Computed values

Compound & System & Theory & Remark & E$_b$ for E$_F$ at the CBM (> 0 is attractive) [eV] \\
\hline
zinc-blende GaAs & defect pair of Cu on the Ga site and an As-site vacancy & DFT-HSE06 & the host may rearrange around Cu_Ga–v_As(-3); v_As can rearrange into a lower defect & 0.19 \\